SrLaMgTaO₆ [Pc], N_O defect, 2a position with (x, y, z) = (0.5, 0.03, 0.71) | r2SCAN with HSE06 band edges (remark: further charges may be stable) | zero phonon line (electron capture at charge 0): 3.71 eV | relaxation energy (electron capture at charge 0): 1.33 eV | mean phonon energy (electron capture at charge 0): 51 meV | lower bound on the Huang Rhys factor (electron capture at charge 0): 25.9 | emission peak if radiative (electron capture at charge 0): 2.38 eV
V₂O₃F₃ [P1] | r2SCAN+U | net magnetic moment: 0.1 μB/atom
Ti3GeO [Pm-3m] | r2SCAN+SOC | density of states within about 0.2 eV of the Fermi level: 0.713 states/eV per atom | largest spin moment on one atom: 0.758 μB | largest orbital moment on one atom, in size: 0.009 μB
Ag₄SbBi [F-43m] | DFT-HSE06 | volume: 21 Å³/atom
MnPdTe₆ [R-3] | r2SCAN+rVV10 | quadrupole coupling size (Pd): 15.2 MHz | highest NQR line (Pd): 4.55 MHz | field gradient Vzz (Te): -21.1 ×10²¹ V/m² | field gradient's asymmetry (Te): 0.73
Pt12In3Sn [P4/mmm] | DFT-r2SCAN | nearest neighbours (Pt–In): 2.83 Å | nearest neighbours (Pt–Pt): 2.84 Å | nearest neighbours (Pt–Sn): 2.84 Å
Sc₂Ti₃O₉ [C2/c] | DFT-HSE06 | calculated band gap: 4.3 eV
TlSnVF₆ [P1] | r2SCAN+U | site moments (V): 1.48 μB
PdS₂O₆F₂ [P-3] | r2SCAN+rVV10 | mean Bader charge (Pd): 1.31 e | mean Bader charge (S): 4.08 e | mean Bader charge (O): -1.34 e | mean Bader charge (F): -0.72 e
MgV₂Cl₆ [C2/m] | DFT (LDA) (remark: not the ground state) | net magnetic moment: 0.7 μB/atom
SrNbF6 [Fm-3m] | DFT (LDA) | volume: 20 Å³/atom
UIrB₃ [P6₃/mmc] | DFT-r2SCAN | resistivity times mean free path along worst axis: 18.9 ×10⁻¹⁶ Ω m² | spin polarisation of current: -2 %
Ti₂NiRh₂ [Cmc2₁] | DFT-r2SCAN | states at the Fermi level per eV per atom of its element (Ti 3d): 0.70 | states at the Fermi level per eV per atom of its element (Ni 3d): 0.34 | states at the Fermi level per eV per atom of its element (Rh 4d): 0.27
RbSb [P2₁2₁2₁] | HSEsol | calculated least direct gap: 1.10 eV; vs experiment: band gap = 0.88 eV
Lu₅Ni₁₉B₆ [P6/mmm] | DFT-r2SCAN | states at the Fermi level per eV per atom of its element (Lu 5d): 0.31 | states at the Fermi level per eV per atom of its element (Lu 4f): 0.003 | states at the Fermi level per eV per atom of its element (Ni 3d): 0.46 | states at the Fermi level per eV per atom of its element (B 2p): 0.28
SmCoB₅O₁₀ [P2₁/c] | DFT-HSE06 (remark: 4f moments left out) | sizes of the largest moments within atomic spheres (Co): 2.64 μB
Y₂Ag₃Cd₃ [R3m] | DFT-r2SCAN | reflectance (450 nm): 41 % | reflectance (550 nm): 43 % | reflectance (633 nm): 62 % | reflectance (650 nm): 64 %
Cs₃Rb₂NpF₉ [P-3m1], 237Np Mössbauer spectrum | DFT-r2SCAN | isomer shift against NpAl2 (Np): -7 mm/s
InZrS₂ [P3m1] | r2SCAN+rVV10 | mean Bader basin volume (In): 30.7 Å³ | mean Bader basin volume (Zr): 12.5 Å³ | mean Bader basin volume (S): 26.0 Å³
Ba₃W₂O₉ [R-3c], Y_Ba defect | r2SCAN with HSE06 band edges (remark: further charges may be stable) | transition level above valence band (+1/-1): 3.92 eV
amorphous Ge31Si27B23P19 oxide | r2SCAN+rVV10 (remark: a learned potential made the glass; the cells have voids) | harmonic heat capacity (100 K): 0.252 J/(g K) | harmonic heat capacity (150 K): 0.376 J/(g K) | harmonic heat capacity (200 K): 0.481 J/(g K) | harmonic heat capacity (250 K): 0.568 J/(g K) | harmonic heat capacity (300 K): 0.641 J/(g K) | harmonic heat capacity (400 K): 0.754 J/(g K)
AuCrS₄ [P2/m] | r2SCAN + SOC | magnetic anisotropy constant: 0.12 MJ/m³ | magnetic anisotropy energy: 0.090 meV per magnetic atom
CsZnBiBr₆ [P312] | DFT-PBEsol | elastic constant C33: 14.26 GPa | elastic constant C44: 5.17 GPa | Poisson's ratio (Hill average): 0.345 | longitudinal speed of sound in a polycrystal: 2.169 km/s | transverse speed of sound in a polycrystal: 1.054 km/s | elastic Debye temperature: 104.3 K
amorphous Hf31Zr24Mg23Al22 oxide | r2SCAN+rVV10 (remark: a learned potential made the glass) | mean Born charge (Al): 2.86 e | mean Born charge (Hf): 4.81 e | mean Born charge (Mg): 2.15 e | mean Born charge (O): -2.28 e | mean Born charge (Zr): 4.89 e